Computed values

At the SevenNet-0 (machine-learned potential) level, Fe$_{3}$AlY$_{4}$I$_{4}$ (Cm, #8) (remark: doubtful: it includes the strain energy of another functional's geometry) shows an excess enthalpy over a mechanical mixture of P$\bar{3}$m1 YAlI and P$\bar{3}$m1 YFeI of -11.15 meV per atom.